First-principles data

tetragonal Ca2 F8 Np1 (space group I4/mmm, No. 139) by r2SCAN => total magnetic moment per formula unit 3.00 μB